Computed values

Calculations on NaCaPt2P2 in Pmc21 with r²SCAN yield a Fermi-level density of states of 0.32 per eV per atom.

With GGA-PBEsol, we obtain for C4 Hf1 Nb1 V2 in Pmm2 a ΔH_f of -0.59 eV per atom.

With r²SCAN, we obtain for a dilute substitutional hafnium impurity at the zirconium site (Hf_Zr) in rock-salt zirconium nitride a solution energy E_sol at solute saturation of 0.19 eV, a solute relaxation volume of -0.9 Å³ per solute atom and a vacancy–solute binding energy at the most strongly binding neighbor site of 0.04 eV.

Calculations on Ge2 Nd1 Ni2 in I4/mmm with r²SCAN yield an ε_1 at 633 nm of 1.6 and an imaginary part of the dielectric function at 633 nm of 9.3.

Calculations on Ni1 Pd1 Rh1 in Pmm2 with r²SCAN yield an orbital-resolved DOS at E_F for Ni 3d (eV⁻¹ per Ni atom) of 1.06, an orbital-resolved DOS at E_F for Rh 4d (eV⁻¹ per Rh atom) of 1.48 and an orbital-resolved DOS at E_F for Pd 4d (eV⁻¹ per Pd atom) of 0.73.

With r²SCAN, we obtain for V3 W5 in Im-3m a mean atomic volume of 14.8 Å³ per atom.

With r²SCAN, we obtain for Si0.65Al0.25B0.1O0.73N0.73 glass (remark: a learned potential made the glass) a static dielectric constant of 7.485.

With r²SCAN, we obtain for the (111) surface of Co2CrGa Heusler alloy (half a layer of Ga termination above Co) a m_loc of the uppermost Co sites of 1.55 Bohr magnetons and a m_loc of the uppermost Cr sites of 1.89 Bohr magnetons.

Calculations on Ba1 O5 Pd1 Y2 in P4/mbm with an optimally tuned hybrid with spin-orbit coupling yield a computed bandgap of 4.39 eV.

Calculations on CaO in P63mc with r2SCAN+rVV10 yield a lowest zone-center optical phonon frequency (negative if imaginary) of 100.6 cm⁻¹.

With r²SCAN, we obtain for SrMgO2 in Pnma (at 600 K) a phonon frequency at 50% of cumulative κ_lat (grain size 100 nm) of 102 cm⁻¹ and a phonon frequency at 90% of cumulative κ_lat (grain size 100 nm) of 403 cm⁻¹.

Calculations on Ca2BiRhO6 in P21/c with r²SCAN yield an effective mass of electrons of 3.30 mₑ.

With r²SCAN, we obtain for Co2 Mg1 Ti1 in Fm-3m a log-log slope of magnetic moment versus volume of 2.68 and a bulk modulus of 115 GPa.

Calculations on Al3 Ga1 N4 in R3m with r²SCAN yield a G-modulus of 126 GPa and a tensile modulus of 315 GPa.

With HSE, we obtain for Y6Sn2TeSe3 in C2/m a computed bandgap of 0.00 eV.

Calculations on Tl3MnCr3Se8 in R-3m with r²SCAN yield a ΔH_f of -0.71 eV per atom.

With HSE, we obtain for Ga on Si's site next to interstitial Cr in diamond cubic Si in Fd-3m a total magnetic moment in charge state +1 of 4 Bohr magnetons and a total magnetic moment in charge state 0 of 5 Bohr magnetons.

Calculations on CeSmN2 in R-3m with r²SCAN yield a product of resistivity and electron mean free path along the least favourable axis of 38.0 ×10⁻¹⁶ Ω m².

With r²SCAN, we obtain for La6 O8 Se1 in R-3 a F_vib including zero-point energy at 50 K of 43 meV/atom, a F_vib including zero-point energy at 100 K of 40 meV/atom, a F_vib including zero-point energy at 200 K of 25 meV/atom, a F_vib including zero-point energy at 298 K of 1 meV/atom, a F_vib including zero-point energy at 600 K of -115 meV/atom and a F_vib including zero-point energy at 1000 K of -326 meV/atom.

With r2SCAN with HSE06 band edges, we obtain for a substitutional selenium impurity at the bromine site (Se_Br) in Bi1 Br1 O2 Sr1 in Cmcm a ZPL of the conduction-band-to-defect transition (initial charge state 0) of 3.09 eV, a relaxation energy E_rel (electron capture, initial charge 0) of 0.59 eV, a mean phonon energy ħω for electron capture at q = 0 of 39 meV, a lower limit on the Huang–Rhys factor for electron capture by a center of charge 0 of 15.1, a classical ΔE_b for nonradiative electron capture at charge 0 of 2.63 eV and a photoluminescence peak energy for radiative recombination of a conduction-band electron with the defect in charge state 0 of 2.49 eV.

With r²SCAN, we obtain for BaLaSi4N7 in P63mc (at 600 K) a phonon frequency at 50% of cumulative κ_lat (grain size 100 nm) of 76 cm⁻¹ and a phonon frequency at 90% of cumulative κ_lat (grain size 100 nm) of 513 cm⁻¹.

Calculations on Mg4GeSi in P4/mmm with r²SCAN yield an effective LO phonon energy ħω_LO of 38 meV.

With r²SCAN, we obtain for yttrium dititanate (Y2Ti2O7) in Cmc21 a maximum longitudinal piezoelectric stress coefficient of 2.59 C m⁻², a hydrostatic piezoelectric strain coefficient (magnitude) of 10.3 pC/N, a longitudinal g_max of 99.0 mV m/N, a square of the maximum thickness-mode electromechanical coupling factor of 14.5 %, a highest e_31,f under substrate clamping of 5.01 C m⁻² and a largest energy harvesting figure of merit e_31,f²/ε of 52.3 GPa.

Calculations on Hf2Ir in I4/mcm with HSE yield a lowest zone-center optical phonon frequency (negative if imaginary) of 84.25 cm⁻¹.